First-principles data

compound; symmetry; functional; C_v(50 K) [J/(mol K)]; C_v(100 K) [J/(mol K)]; C_v(200 K) [J/(mol K)]; C_v(298 K) [J/(mol K)]; C_v(600 K) [J/(mol K)]; C_v(1000 K) [J/(mol K)]
SnMg6O8; Fm-3m, No. 225; r2SCAN meta-GGA; 15; 78; 212; 280; 346; 364